Calculations on tetragonal Ti3Au4Al (I4/mmm) with r2SCAN meta-GGA yield a spin contribution to the total magnetic moment with SOC of 2.12 μB per formula unit.
Calculations on monoclinic NaPbCd2Cl8 (P2/m) with r2SCAN+rVV10 yield a spin contribution to the total magnetic moment with SOC of 0.84 μB per formula unit.
Calculations on Ba5Pu3O12 (P-62m) with r2SCAN meta-GGA yield a spin contribution to the total magnetic moment with SOC of 9.53 μB per formula unit.
With r2SCAN+U, we obtain for ZnNi2SbO6 (R3) a spin contribution to the total magnetic moment with SOC of 3.00 μB per formula unit.
With r2SCAN+rVV10, we obtain for monoclinic Sr6PtN (C2/m) a spin contribution to the total magnetic moment with SOC of 0.05 μB per formula unit.
With r2SCAN+rVV10, we obtain for triclinic Y10Os2Br15 (P-1) a spin contribution to the total magnetic moment with SOC of 0.78 μB per formula unit.
With r2SCAN meta-GGA, we obtain for monoclinic Na4Pd3PaO8 (C2/m) a spin contribution to the total magnetic moment with SOC of 0.99 μB per formula unit.
With r2SCAN meta-GGA, we obtain for Sc2Zn3Sn (Fmmm) a spin contribution to the total magnetic moment with SOC of 0.43 μB per formula unit.
Calculations on Y6Co2Te (Immm) with r2SCAN meta-GGA yield a spin contribution to the total magnetic moment with SOC of 0.11 μB per formula unit.
With r2SCAN meta-GGA, we obtain for monoclinic Ba3SbO6 (P2_1/c) a spin contribution to the total magnetic moment with SOC of 1.00 μB per formula unit.
Calculations on hexagonal Ba6GaSb2 (P-62m) with r2SCAN+rVV10 yield a spin contribution to the total magnetic moment with SOC of 0.85 μB per formula unit.
Calculations on rhombohedral Mn3Pd5Sn2 (R-3m) with r2SCAN meta-GGA yield a spin contribution to the total magnetic moment with SOC of 8.54 μB per formula unit.